First-principles data

r2SCAN+rVV10 gives the (1 1 0) surface plane of BaSb3 in C2/m (outermost layer Sb, subsurface Ba) an out-of-plane displacement of outer antimony atoms (positive away from the slab centre) of -0.27 Å. DFT (r2SCAN) gives Y3Cu2Sn4 in C2/m an E_form of -0.62 eV/atom. r2SCAN+rVV10 gives KGaThCl6 in P-31c a density of states effective mass for electrons of 5.5 m₀, a conduction-band effective DOS at room temperature of 3.2e+20 cm⁻³, an E_CB2 − E_CB1 of 0.00 eV, a mh of 1.1 m₀, a m*_DOS,h of 1.0 m₀ and a NV (300 K) of 2.7e+19 cm⁻³. DFT (r2SCAN) predicts that ScFeBC in P4/nmm has a shear modulus G of 104 GPa, an elastic modulus of 258 GPa, a Poisson's ratio of 0.24, a ρ_calc of 4.71 g cm⁻³, a hydrostatic bulk modulus of 165 GPa and an elastic anisotropy (universal index) of 0.47. r2SCAN+rVV10 with HSE06 band edges gives LiCl(100) on a RbLaSe2(11-20) substrate a VBO (film relative to the substrate) of -2.65 eV and a CBO (film relative to the substrate) of 2.37 eV. DFT (r2SCAN) predicts that CaSeO3 in P21/c has a single-crystal elastic constant C11 of 86.7 GPa, a single-crystal elastic constant C12 of 36.9 GPa, a single-crystal elastic constant C13 of 23.2 GPa, a single-crystal elastic constant C22 of 162 GPa, a single-crystal elastic constant C23 of 36.4 GPa and a single-crystal elastic constant C33 of 149 GPa. BEEF-vdW predicts that Fe5Ni6Al in Immm has a mean density of states in a window of roughly ±0.4 eV centred on EF of 0.739 states/eV per atom, a spin polarization near EF of -42.73 % and a highest spin moment of any atom of 2.650 μ_B. hybrid DFT (HSE06) predicts that substitutional germanium on the hafnium site (GeHf) in HfO2 glass (remark: this method missed its lab check; a learned potential made the glass) has a standard deviation of the site distribution of vertical levels for the +1 to 0 transition, referenced to the valence band top of 0.18 eV, a standard deviation of the site distribution of vertical levels for the -1 to 0 transition, referenced to the valence band top of 0.54 eV, a standard deviation of the site distribution of vertical levels for the -1 to -2 transition, referenced to the valence band top of 0.41 eV and a standard deviation of the site distribution of vertical levels for the -2 to -1 transition, referenced to the valence band top of 0.35 eV. DFT (r2SCAN) gives MnB4 in Pnnm (at 600 K) a percentage ratio of third-order to harmonic forces under classical thermal sampling of 18, a four-phonon share of heat-carrying phonon scattering in per cent of 9 and a tunnelling contribution as a percentage of thermal conductivity of 1. LAK gives HfZrNiS4 in Cm (+2% biaxial strain in the (001) plane) a computed smallest direct gap of 0.412 eV. r2SCAN+rVV10 gives NH4CdCl3 in Pnma an average electron effective mass of 0.43 m₀. DFT-PBEsol predicts that AgCu in P4/mmm has a reflectance at 589 nm of 75.03 %, an optical constant n at 589 nm of 0.847, an extinction coefficient at 589 nm of 3.187 and an extinction coefficient at 193 nm of 1.343. DFT (r2SCAN) gives BeCu2Cl4 in I-42m a low-frequency dielectric constant of 5.5. r2SCAN+rVV10 predicts that CaAl2Te4 in P4/nbm has a shear modulus G of 17.1 GPa, an elastic modulus of 43.3 GPa, a Poisson's ratio of 0.27, a ρ_calc of 4.59 g cm⁻³, a hydrostatic bulk modulus of 30.7 GPa and an elastic anisotropy (universal index) of 1.5. r2SCAN+rVV10 gives CaPb4Te5 in I4/mmm an E_form of -0.77 eV/atom. DFT (r2SCAN) predicts that Zr2TiPd in P4/mmm has an average volume per atom of 19.4 A^3/atom. r2SCAN with spin–orbit coupling predicts that electron carriers in SrZrSiO5 in C2/c has a maximum power factor divided by relaxation time at room temperature with a Seebeck coefficient magnitude of at least 100 μV/K of 5.4 ×10¹⁰ W/(m K² s). DFT-PBEsol gives Ga5B3Sb8 in R3m an E_form of 0.22 eV/atom. hybrid DFT (HSE06) gives Ca2TeO in P4/mmm an average volume per atom of 24.7 A^3/atom. LAK predicts that WIrRh2 in Cmcm (remark: doubtful: it includes the strain energy of another functional's geometry) has a WIr3–WRh3 mixing energy (P63/mmc endmembers as reference) of -14.68 meV per atom. r2SCAN+rVV10 predicts that KNbTe2 in R3m has a net magnetic moment μ of 0.00 μB per atom. r2SCAN with spin–orbit coupling gives electron carriers in ordered Mg0.5Cd0.5Te0.5Se0.5 in I212121 a Seebeck coefficient α for a doping density of 1e+18/cm³ at 900 K of -421 uV/K, a Seebeck coefficient α for a doping density of 1e+19/cm³ at 900 K of -231 uV/K and a Seebeck coefficient α for a doping density of 1e+20/cm³ at 900 K of -85 uV/K. DFT (r2SCAN) predicts that La2In5Sn in Pbam has a density of states at the Fermi level with spin-orbit coupling of 0.38 per eV per atom. DFT (r2SCAN) gives Sr2Ir3AgGe4 in P-4m2 an E_form of -0.52 eV/atom. DFT (r2SCAN) gives Sc4O5 in I4/m a plasma energy ħω_p of 4.22 eV, an rms Fermi velocity ⟨v_F²⟩^(1/2) of 4.92 ×10⁵ m/s, a λ × ρ0 of 14.2 ×10⁻¹⁶ Ω m², a smallest intraband plasma frequency of 3.59 eV, an ωp,max of 5.26 eV and a best-axis ρλ of 9.55 ×10⁻¹⁶ Ω m². DFT (r2SCAN) gives LiTa2N3 in P63/mcm a lowest plasma frequency ωp along any direction of 1.71 eV, a maximum plasma frequency over all directions of 2.45 eV, an a-axis plasma frequency of 2.45 eV, an ωp (E ∥ b) of 2.45 eV, a plasma energy along the c direction of 1.71 eV and an rms Fermi velocity of 3.40 10⁵ m/s. DFT (r2SCAN) gives RuAsSe in P21/c a lowest Γ-point phonon frequency excluding acoustic modes (imaginary reported as negative) of 120.4 cm⁻¹. DFT (r2SCAN) predicts that non-crystalline copper-lanthanum-titanium (64 at.% Cu, 23 at.% La and 13 at.% Ti) (remark: a learned potential made the glass) has a resistivity ρ at room temperature (Kubo-Greenwood) of 159 micro-ohm cm. DFT (r2SCAN) predicts that Sr2PaH8 in Immm has an E_form of -0.54 eV/atom. DFT (r2SCAN) gives NaNd2OsO6 in P21/c a bulk modulus B of 126 GPa. r2SCAN+U predicts that RbW3Cl9 in P-3 (remark: without LO-TO splitting) has a top zone-centre optical mode of 332 cm⁻¹. DFT-PBEsol gives a (101) thin film of Ca5Ag4Zn (about 7 Å thick ({510} on the underlying cubic axes), with Li for the outermost Ag) a computed bandgap of 0.00 eV.